[r2SCAN, quasi-harmonic to first order, at constant pressure, with the electrons' part, if any] Dy2Pt4Ga3 (No. 64): r2SCAN isobaric heat capacity at 300 K = 225.0 J/(mol K)
[GGA-PBEsol] BGaP2 (No. 115): absolute entropy at 298.15 K = 73.64 J/(mol K)